| formula | symmetry | functional | result |
|---|---|---|---|
| La2Rh2Au3 | C2/m | r²SCAN | average net Bader charge per La atom 1.49 e; average net Bader charge per Rh atom -0.79 e; average net Bader charge per Au atom -0.47 e |
| Ni2Zr2Sc | C2/m | r²SCAN | average net Bader charge per Sc atom 1.29 e; average net Bader charge per Zr atom 1.03 e; average net Bader charge per Ni atom -1.63 e |